First-principles data

Compound & Space group & Theory & Result \\
\hline
AuHf$_2$NV & #123 & r2SCAN & energy above the hull (EAH) 32 meV atom⁻¹; cohesive energy 6.14 eV per atom; electronic DOS g(E$_F$) 0.31 per eV per atom; γ$_{bare}$ 3.70 mJ/(mol K²); ρ 13.2 g/cm³; formation energy E$_f$ calculated with spin–orbit coupling (SOC) -1.043 eV per atom \\
Co2Ni2Ir5 & C2/m & r2SCAN & energy above the hull (EAH) 67 meV atom⁻¹; cohesive energy 5.99 eV per atom; electronic DOS g(E$_F$) 1.02 per eV per atom; γ$_{bare}$ 21.60 mJ/(mol K²); ρ 17.1 g/cm³; formation energy E$_f$ calculated with spin–orbit coupling (SOC) 0.045 eV per atom \\
As$_4$GeRh$_{10}$ & #166 & r2SCAN & energy above the hull (EAH) 6 meV atom⁻¹; cohesive energy 5.16 eV per atom; electronic DOS g(E$_F$) 0.40 per eV per atom; γ$_{bare}$ 14.2 mJ/(mol K²); ρ 10.09 g/cm³ \\
Mg$_3$Ni$_2$Si & #227 & r2SCAN & energy above the hull (EAH) 0.0 meV atom⁻¹; cohesive energy 3.55 eV per atom; electronic DOS g(E$_F$) 0.42 per eV per atom; γ$_{bare}$ 6.00 mJ/(mol K²); ρ 4.09 g/cm³ \\
BCoFe & #51 & r2SCAN & energy above the hull (EAH) 18 meV atom⁻¹; cohesive energy 5.43 eV per atom; electronic DOS g(E$_F$) 0.48 per eV per atom; γ$_{bare}$ 3.36 mJ/(mol K²); ρ 7.68 g/cm³ \\
Ba$_8$Pt$_2$RhZn & #10 & r2SCAN & energy above the hull (EAH) 71 meV atom⁻¹; cohesive energy 3.31 eV per atom; electronic DOS g(E$_F$) 0.53 per eV per atom; γ$_{bare}$ 14.9 mJ/(mol K²); ρ 5.09 g/cm³; formation energy E$_f$ calculated with spin–orbit coupling (SOC) -0.407 eV per atom \\
CMgPdRh$_2$ & #123 & r2SCAN & energy above the hull (EAH) 59 meV atom⁻¹; cohesive energy 5.11 eV per atom; electronic DOS g(E$_F$) 0.16 per eV per atom; γ$_{bare}$ 1.90 mJ/(mol K²); ρ 8.62 g/cm³ \\
CoIrNi$_2$ & #119 & r2SCAN & energy above the hull (EAH) 14 meV atom⁻¹; cohesive energy 5.30 eV per atom; electronic DOS g(E$_F$) 0.83 per eV per atom; γ$_{bare}$ 7.84 mJ/(mol K²); ρ 12.99 g/cm³; formation energy E$_f$ calculated with spin–orbit coupling (SOC) -0.012 eV per atom \\
La4CoCu3 & P4/mmm & r2SCAN & energy above the hull (EAH) 72 meV atom⁻¹; cohesive energy 4.08 eV per atom; electronic DOS g(E$_F$) 0.82 per eV per atom; γ$_{bare}$ 15.52 mJ/(mol K²); ρ 6.99 g/cm³ \\
Pd$_3$Sc$_2$Ti & #65 & r2SCAN & energy above the hull (EAH) 49 meV atom⁻¹; cohesive energy 4.92 eV per atom; electronic DOS g(E$_F$) 0.69 per eV per atom; γ$_{bare}$ 9.78 mJ/(mol K²); ρ 7.30 g/cm³ \\
Ba$_2$InZn$_5$ & #63 & r2SCAN & energy above the hull (EAH) 112 meV atom⁻¹; cohesive energy 1.96 eV per atom; electronic DOS g(E$_F$) 0.77 per eV per atom; γ$_{bare}$ 14.56 mJ/(mol K²); ρ 5.84 g/cm³ \\
AuC$_2$GaNb$_4$ & #187 & r2SCAN & energy above the hull (EAH) 0.0 meV atom⁻¹; cohesive energy 6.45 eV per atom; electronic DOS g(E$_F$) 0.36 per eV per atom; γ$_{bare}$ 6.72 mJ/(mol K²); ρ 9.34 g/cm³; formation energy E$_f$ calculated with spin–orbit coupling (SOC) -0.553 eV per atom \\
MnRh$_2$Zn$_6$ & #12 & r2SCAN & energy above the hull (EAH) 52 meV atom⁻¹; cohesive energy 2.85 eV per atom; electronic DOS g(E$_F$) 0.29 per eV per atom; γ$_{bare}$ 6.03 mJ/(mol K²); ρ 8.76 g/cm³ \\
Mg$_2$PtZn & #63 & r2SCAN & energy above the hull (EAH) 0.0 meV atom⁻¹; cohesive energy 3.26 eV per atom; electronic DOS g(E$_F$) 0.34 per eV per atom; γ$_{bare}$ 3.16 mJ/(mol K²); ρ 7.58 g/cm³; formation energy E$_f$ calculated with spin–orbit coupling (SOC) -0.600 eV per atom \\
AuCuPtZn & #47 & r2SCAN & energy above the hull (EAH) 21 meV atom⁻¹; cohesive energy 3.94 eV per atom; electronic DOS g(E$_F$) 0.19 per eV per atom; γ$_{bare}$ 1.76 mJ/(mol K²); ρ 15.09 g/cm³; formation energy E$_f$ calculated with spin–orbit coupling (SOC) -0.318 eV per atom \\
MoSb & P4/nmm & r2SCAN+rVV10 & energy above the hull (EAH) 115 meV atom⁻¹; cohesive energy 4.30 eV per atom; electronic DOS g(E$_F$) 0.49 per eV per atom; γ$_{bare}$ 2.30 mJ/(mol K²); ρ 8.62 g/cm³; formation energy E$_f$ calculated with spin–orbit coupling (SOC) 0.104 eV per atom \\
AgNi$_2$Sc$_3$ & #123 & r2SCAN & energy above the hull (EAH) 0.0 meV atom⁻¹; cohesive energy 4.44 eV per atom; electronic DOS g(E$_F$) 0.67 per eV per atom; γ$_{bare}$ 9.54 mJ/(mol K²); ρ 5.86 g/cm³ \\
RhAu5Zn6 & Immm & r2SCAN & energy above the hull (EAH) 29 meV atom⁻¹; cohesive energy 2.88 eV per atom; electronic DOS g(E$_F$) 0.32 per eV per atom; γ$_{bare}$ 9.0 mJ/(mol K²); ρ 13.47 g/cm³; formation energy E$_f$ calculated with spin–orbit coupling (SOC) -0.267 eV per atom \\
UFeAs2 & P4/nmm & r2SCAN & energy above the hull (EAH) 0.0 meV atom⁻¹; cohesive energy 4.66 eV per atom; electronic DOS g(E$_F$) 0.23 per eV per atom; γ$_{bare}$ 2.12 mJ/(mol K²); ρ 9.78 g/cm³; formation energy E$_f$ calculated with spin–orbit coupling (SOC) -0.699 eV per atom \\
Bi$_2$In$_8$Zn & #71 & r2SCAN & energy above the hull (EAH) 75 meV atom⁻¹; cohesive energy 2.25 eV per atom; electronic DOS g(E$_F$) 0.44 per eV per atom; γ$_{bare}$ 11.6 mJ/(mol K²); ρ 7.71 g/cm³; formation energy E$_f$ calculated with spin–orbit coupling (SOC) 0.040 eV per atom \\
AgCu$_2$I$_4$ & #111 & r2SCAN+rVV10 & energy above the hull (EAH) 17 meV atom⁻¹; cohesive energy 2.67 eV per atom; electronic DOS g(E$_F$) 0.74 per eV per atom; γ$_{bare}$ 12.25 mJ/(mol K²); ρ 5.62 g/cm³; formation energy E$_f$ calculated with spin–orbit coupling (SOC) -0.200 eV per atom \\
Ba4Cu3Ag & Pmm2 & r2SCAN & energy above the hull (EAH) 56 meV atom⁻¹; cohesive energy 2.88 eV per atom; electronic DOS g(E$_F$) 0.74 per eV per atom; γ$_{bare}$ 14.00 mJ/(mol K²); ρ 5.07 g/cm³ \\
Ge$_2$PdY$_6$ & #189 & r2SCAN & energy above the hull (EAH) 68 meV atom⁻¹; cohesive energy 4.76 eV per atom; electronic DOS g(E$_F$) 0.67 per eV per atom; γ$_{bare}$ 14.13 mJ/(mol K²); ρ 5.60 g/cm³ \\
TiW4B6 & Cmmm & r2SCAN & energy above the hull (EAH) 10 meV atom⁻¹; cohesive energy 7.27 eV per atom; electronic DOS g(E$_F$) 0.33 per eV per atom; γ$_{bare}$ 8.5 mJ/(mol K²); ρ 13.03 g/cm³; formation energy E$_f$ calculated with spin–orbit coupling (SOC) -0.553 eV per atom \\
Ti2NiPd9 & P4/mmm & r2SCAN & energy above the hull (EAH) 29 meV atom⁻¹; cohesive energy 4.69 eV per atom; electronic DOS g(E$_F$) 0.54 per eV per atom; γ$_{bare}$ 15.4 mJ/(mol K²); ρ 10.54 g/cm³ \\
Br$_8$Co$_2$KPb & #148 & r2SCAN+U+rVV10 & energy above the hull (EAH) 110 meV atom⁻¹; electronic DOS g(E$_F$) 0.61 per eV per atom; γ$_{bare}$ 17.4 mJ/(mol K²); ρ 4.44 g/cm³; formation energy E$_f$ calculated with spin–orbit coupling (SOC) -0.816 eV per atom \\
PSe$_5$Y$_6$ & #12 & r2SCAN & energy above the hull (EAH) 0.0 meV atom⁻¹; cohesive energy 5.44 eV per atom; electronic DOS g(E$_F$) 0.39 per eV per atom; γ$_{bare}$ 11.0 mJ/(mol K²); ρ 5.57 g/cm³ \\
As$_4$Ni$_3$PdTiZr$_2$ & #6 & r2SCAN & energy above the hull (EAH) 37 meV atom⁻¹; cohesive energy 4.97 eV per atom; electronic DOS g(E$_F$) 0.15 per eV per atom; γ$_{bare}$ 3.7 mJ/(mol K²); ρ 7.62 g/cm³ \\
S$_2$Sc$_9$ & #36 & r2SCAN & energy above the hull (EAH) 112 meV atom⁻¹; cohesive energy 4.49 eV per atom; electronic DOS g(E$_F$) 0.63 per eV per atom; γ$_{bare}$ 16.2 mJ/(mol K²); ρ 3.34 g/cm³ \\
Ce2NpHfN4 & P2/m & r2SCAN & energy above the hull (EAH) 11 meV atom⁻¹; cohesive energy 6.47 eV per atom; electronic DOS g(E$_F$) 0.63 per eV per atom; γ$_{bare}$ 11.84 mJ/(mol K²); ρ 10.74 g/cm³; formation energy E$_f$ calculated with spin–orbit coupling (SOC) -1.751 eV per atom \\
AlAs$_2$Ni$_8$ & #71 & r2SCAN & energy above the hull (EAH) 39 meV atom⁻¹; cohesive energy 4.50 eV per atom; electronic DOS g(E$_F$) 0.48 per eV per atom; γ$_{bare}$ 12.4 mJ/(mol K²); ρ 8.40 g/cm³ \\
EuHfSb$_2$ & #166 & r2SCAN+rVV10 & energy above the hull (EAH) 0.0 meV atom⁻¹; cohesive energy 4.64 eV per atom; electronic DOS g(E$_F$) 0.36 per eV per atom; γ$_{bare}$ 3.40 mJ/(mol K²); ρ 8.42 g/cm³; formation energy E$_f$ calculated with spin–orbit coupling (SOC) -0.975 eV per atom \\